First-principles data

CrVN2 (space group P-3m1); revTPSS; volume of the conventional unit cell 33.36 Å³; number of atoms in the cell 4; volume per atom 8.340 Å³